Calculated properties

1. Ba2NbO2F3 [I-4m2, no. 119]: r2SCAN+rVV10 total magnetic moment per formula unit 0.00 Bohr magnetons
2. Hf3TaAl2C2 [P3m1, no. 156]: r2SCAN+rVV10 total magnetic moment per formula unit 0.00 μB
3. Mg2Cu3Ge [P4132]: r2SCAN net moment per formula unit 0.00 μB
4. Na2CuP [Cmcm, no. 63]: HSE06 total magnetic moment 0.00 μB per formula unit